Simulation summary

Crystal & Symmetry & Functional & Result \\
\hline
Y$_5$Te$_6$ & C2/m, no. 12 & r2SCAN+rVV10 & rigidity modulus 32.3 GPa; Young's modulus E 80.3 GPa; Poisson's ratio 0.24; crystal density 5.90 g/cm³; modulus of hydrostatic compression 52.5 GPa; A^U 1.5 \\
In$_2$Hf$_2$C & R$\bar{3}$m, no. 166 & r²SCAN & rigidity modulus 59.4 GPa; Young's modulus E 151 GPa; Poisson's ratio 0.27; crystal density 10.2 g/cm³; modulus of hydrostatic compression 111 GPa; A^U 1.5 \\
Sn$_{11}$InMn$_{12}$Tm$_2$ & P$\bar{6}$m2, no. 187 & r²SCAN & rigidity modulus 49 GPa; Young's modulus E 115 GPa \\
InCo$_{13}$La$_6$ & I4/mcm, no. 140 & r²SCAN & rigidity modulus 23.5 GPa; Young's modulus E 63.8 GPa; Poisson's ratio 0.36; crystal density 7.46 g/cm³; modulus of hydrostatic compression 72.2 GPa; A^U 0.45 \\
YAg4Si2 & Cmmm & r²SCAN & rigidity modulus 42.2 GPa; Young's modulus E 112 GPa; Poisson's ratio 0.32; crystal density 7.57 g/cm³; modulus of hydrostatic compression 104 GPa; A^U 0.32 \\
Ta$_4$LaCa$_3$C$_2$N$_6$ & R$\bar{3}$m, no. 166 & r²SCAN & rigidity modulus 149 GPa; Young's modulus E 362 GPa \\
Ga$_2$AuCu$_4$ & Immm, no. 71 & r²SCAN & rigidity modulus 42.8 GPa; Young's modulus E 116 GPa; Poisson's ratio 0.35; crystal density 10.2 g/cm³; modulus of hydrostatic compression 127 GPa; A^U 1.1 \\
C$_4$H$_{12}$Si & Pnma, no. 62 & r2SCAN+rVV10 & rigidity modulus 4.0 GPa; Young's modulus E 9.9 GPa; Poisson's ratio 0.24; crystal density 0.94 g/cm³; modulus of hydrostatic compression 6.3 GPa; A^U 0.20 \\
Sn$_3$Pd$_2$Ca$_2$ & C2/m, no. 12 & r²SCAN & rigidity modulus 29.8 GPa; Young's modulus E 78.3 GPa; Poisson's ratio 0.31; crystal density 6.65 g/cm³; modulus of hydrostatic compression 68.5 GPa; A^U 0.62 \\
Cd(N$_2$H$_5$)$_2$(SO$_4$)$_2$ (hydrazinium cadmium sulfate) & P$\bar{1}$, no. 2 & r2SCAN+rVV10 & rigidity modulus 17.3 GPa; Young's modulus E 45.6 GPa; Poisson's ratio 0.32; crystal density 2.76 g/cm³; modulus of hydrostatic compression 40.1 GPa; A^U 1.9 \\
CuRh$_3$Ca$_2$ & R$\bar{3}$m, no. 166 & r²SCAN & rigidity modulus 47.1 GPa; Young's modulus E 125 GPa; Poisson's ratio 0.32; crystal density 7.24 g/cm³; modulus of hydrostatic compression 116 GPa; A^U 0.30 \\
Bi$_4$Rh$_2$Sr$_3$ & C2/m, no. 12 & r2SCAN+rVV10 & rigidity modulus 19.1 GPa; Young's modulus E 50.8 GPa; Poisson's ratio 0.33; crystal density 8.38 g/cm³; modulus of hydrostatic compression 48.4 GPa; A^U 1.4 \\